Q: What does vdW-DF2 give for LaY3Hf4O14 in R-3m (-1% biaxial strain in the (0001) plane)?
A: The calculated smallest direct gap is 3.723 eV.

Q: What does GLLB-SC give for Si2Sb2TeSe5 in P1 (at 1 GPa)?
A: The calculated smallest direct gap is 1.037 eV.